Calculated properties

PET-OMAD-S (machine-learned potential) run on TiTaNbIr in F-43m finished: unit-cell volume = 254.0 Å³, number of formula units Z = 4
GFN1-xTB (tight binding) run on GaAl5AsP5 in Pmm2 finished: unit-cell volume (Z = 1) = 258.8 Å³
PBE run on Na2 Nb1 S6 Ta1 in R3, no. 146 finished: unit-cell volume (hexagonal axes) = 653.7 Å³, number of formula units Z = 3, volume per atom = 21.79 Å³
r2SCANh run on B2 Cu1 P1 S2 in I-4m2, no. 119 finished: unit-cell volume (12 atoms) = 160.3 Å³, volume per atom = 13.36 Å³
r2SCAN run on LiZnN in F-43m finished: unit-cell volume = 115.3 Å³, number of atoms in the cell = 12
r2SCAN run on Al1 Co3 Fe2 in P-3m1, no. 164 finished: unit-cell volume = 68.34 Å³, number of formula units Z = 1, volume per atom = 11.39 Å³
r2SCAN run on Gd1 Mg3 N3 in P63/mmc, no. 194 finished: unit-cell volume = 187.2 Å³, number of atoms in the cell = 14
rVV10 run on ordered TiTaSe0.5S0.5 in Imma, no. 74 finished: unit-cell volume = 443.0 Å³, number of atoms in the cell = 24
PBEsol run on Hf2 Pd9 Pt3 Sc2 in I4/mmm, no. 139 finished: unit-cell volume (Z = 2) = 493.3 Å³
PBEsol+U run on Pb2SnTiO6 in P4mm finished: unit-cell volume (Z = 1) = 132.7 Å³, volume per atom = 13.27 Å³
PBEsol run on Ga1 In1 P1 Sb1 in Pmm2, no. 25 finished: unit-cell volume = 107.4 Å³, number of formula units Z = 1
r2SCAN+U run on Cu1 F6 K1 Mn1 in P42/mmc, no. 131 finished: unit-cell volume (Z = 2) = 252.2 Å³, volume per atom = 14.01 Å³
r2SCANh run on La3AgIn2Se8 in I-42d finished: unit-cell volume (112 atoms) = 3160 Å³, volume per atom = 28.21 Å³
PET-OMat-S+D3(BJ) (machine-learned potential) run on ordered Sn0.5Ge0.5Sb2Te4 in Cm, no. 8 finished: unit-cell volume = 907.2 Å³, number of atoms in the cell = 28, volume per atom = 32.40 Å³
PBE run on NiFe in C2/m finished: unit-cell volume (8 atoms) = 90.84 Å³
PET-OMat-S (machine-learned potential) run on Ga1 Ge1 Sb2 in R-3m, no. 166 finished: unit-cell volume (hexagonal axes) = 295.5 Å³, number of formula units Z = 3, volume per atom = 24.63 Å³
r2SCAN run on Co1 Fe1 Ge1 Si1 Ta1 W1 in P1, no. 1 finished: unit-cell volume = 174.7 Å³, number of formula units Z = 2, volume per atom = 14.56 Å³
HSE06 run on C1 Zr6 in P-31m, no. 162 finished: unit-cell volume (Z = 1) = 148.5 Å³
PBE+U run on Cu1 F6 Mn1 Rb1 in P-1, no. 2 finished: unit-cell volume = 291.8 Å³, number of formula units Z = 2, volume per atom = 16.21 Å³
PBE run on ordered Cd0.5Zn0.5S0.75Se0.25 in Pm, no. 6 finished: unit-cell volume (8 atoms) = 191.2 Å³
r2SCAN run on ordered In0.5Ga0.5Te in I222, no. 23 finished: unit-cell volume = 496.0 Å³, number of atoms in the cell = 16
r2SCAN+D3(BJ) run on H1 Sb1 Se2 in C2/m, no. 12 finished: unit-cell volume = 374.8 Å³, number of formula units Z = 4
SevenNet-0+D3(BJ) (machine-learned potential) run on Cl4 H2 Si2 in P21/c, no. 14 finished: unit-cell volume (Z = 2) = 362.8 Å³
MACE-MPA-0 (machine-learned potential) run on Bi2SbTe in R-3m finished: unit-cell volume (hexagonal axes) = 400.9 Å³, number of formula units Z = 3
PBE run on Fe1 Ni1 O4 Zn1 in Imma, no. 74 finished: unit-cell volume = 282.8 Å³, number of formula units Z = 4
PET-OMat-S (machine-learned potential) run on CaAgSiGe2 in I4mm finished: unit-cell volume = 208.1 Å³, number of atoms in the cell = 10
r2SCAN run on La11 Pd4 Zn9 in Cmmm, no. 65 finished: unit-cell volume = 1199 Å³, number of formula units Z = 2
r2SCAN run on BaAl2Ge in Cmcm finished: unit-cell volume = 407.4 Å³, number of atoms in the cell = 16
r2SCANh run on Hf2 O6 Ti1 in P42/mnm, no. 136 finished: unit-cell volume = 211.3 Å³, number of formula units Z = 2, volume per atom = 11.74 Å³
SevenNet-0 (machine-learned potential) run on O2 Ru1 in C2/m, no. 12 finished: unit-cell volume (Z = 6) = 207.6 Å³, volume per atom = 11.53 Å³
PET-OMAD-S (machine-learned potential) run on hexagonal LiZnSb finished: unit-cell volume = 118.5 Å³, number of atoms in the cell = 6
MACE-MPA-0 (machine-learned potential) run on Ga1 P1 in R-3m, no. 166 finished: unit-cell volume (hexagonal axes, 12 atoms) = 247.8 Å³, volume per atom = 20.65 Å³